tetragonal KAlGeO4 in I-4 / PBEsol+D3(BJ) / directionally averaged hole effective mass (harmonic mean): 4.035 m_0
trigonal CsYSe2 in P-3m1 / r²SCAN / directionally averaged hole effective mass (harmonic mean): 0.497 m_0
triclinic H2AlCl5 in P1 / rVV10 (remark: doubtful) / directionally averaged hole effective mass (harmonic mean): 4.345 m_0
AuAlS2 in Ibam / LDA / directionally averaged hole effective mass (harmonic mean): 0.274 m_0
trigonal ordered Ga0.5Al0.5N in P3m1, at a pressure of 12 GPa / LDA / directionally averaged hole effective mass (harmonic mean): 0.772 m_0
orthorhombic CsRbLi4F6 in Cmmm / r²SCAN (remark: doubtful) / directionally averaged hole effective mass (harmonic mean): 1.404 m_0
orthorhombic ScHSSe in Cmc21, (010)-plane biaxial strain: +1% / r2SCAN+D3(BJ) / directionally averaged hole effective mass (harmonic mean): 0.526 m_0 / median photon energy hν for optical transitions: 5.202 eV / strain-induced change in total energy: 1.424 meV atom⁻¹ / average in-plane normal stress (+ tensile, − compressive): 1.099 GPa
trigonal InGa5P2As4 in P3m1 / N12 (remark: doubtful: the gap is so narrow that the bands may be inverted) / directionally averaged hole effective mass (harmonic mean): 0.149 m_0
tetragonal SrLi2Te2 in I4/mmm / r²SCAN (remark: doubtful) / directionally averaged hole effective mass (harmonic mean): 0.619 m_0
Ba3SrCa4Si4 in Pm / r²SCAN (remark: doubtful) / directionally averaged hole effective mass (harmonic mean): 0.562 m_0
tetragonal LiIn2SbS2 in I-4m2 / LAK (remark: doubtful) / directionally averaged hole effective mass (harmonic mean): 0.264 m_0
monoclinic Al2Se3S2 in Cm, +2% [010] uniaxial strain, lateral dimensions fixed / PBEsol / directionally averaged hole effective mass (harmonic mean): 1.483 m_0 / strain-induced change in total energy: 2.566 meV atom⁻¹ / applied uniaxial stress (σ > 0 for tension): 2.124 GPa
cubic TiIrZnAl in F-43m / r2SCAN+D3(BJ)-ATM / directionally averaged hole effective mass (harmonic mean): 0.625 m_0
trigonal ordered In0.5Al0.5P0.5As0.5 in P3m1, uniaxial strain ε = -3% along [1-100] / r2SCAN+D3(BJ) / directionally averaged hole effective mass (harmonic mean): 0.243 m_0 / strain-induced change in total energy: 6.984 meV atom⁻¹ / applied uniaxial stress (σ > 0 for tension): -3.056 GPa
Cu2GaBS4 in I-4 / HSE06 / directionally averaged hole effective mass (harmonic mean): 0.864 m_0 / mixing energy relative to CuBS2 and CuGaS2 in the I-42d structure: 8.686 meV atom⁻¹
In5GaAlP7 in R3m, +1.2% biaxial strain in the (0001) plane / r²SCAN / directionally averaged hole effective mass (harmonic mean): 0.218 m_0 / strain-induced change in total energy: 3.365 meV atom⁻¹ / average in-plane normal stress (+ tensile, − compressive): 1.828 GPa
monoclinic Cd2P2O7 in C2/m / LDA / directionally averaged hole effective mass (harmonic mean): 1.474 m_0
hexagonal Li2Ba2AsBi in P-6m2, constrained to the Li2Ba2SbBi lattice / WC / directionally averaged hole effective mass (harmonic mean): 0.196 m_0
La3Au3Bi2SbH3 in R3 / revTPSS (remark: doubtful: the gap is so narrow that the bands may be inverted) / directionally averaged hole effective mass (harmonic mean): 0.121 m_0
rhombohedral CuGaSi2O6 in R3, at a pressure of 20 GPa / r²SCAN (remark: doubtful) / directionally averaged hole effective mass (harmonic mean): 4.269 m_0
C6H2Br2N2O in P212121 / r2SCAN+rVV10 / directionally averaged hole effective mass (harmonic mean): 5.330 m_0
monoclinic C4H4N6O5 in P21/c / MS-B86bl / directionally averaged hole effective mass (harmonic mean): 4.347 m_0
trigonal CsKPdSi2 in P3m1, constrained to the CsRbPdSi2 lattice / HSE06 (remark: doubtful) / directionally averaged hole effective mass (harmonic mean): 0.550 m_0
triclinic Li2HgCl3I in P1 / r²SCAN (remark: doubtful) / directionally averaged hole effective mass (harmonic mean): 2.327 m_0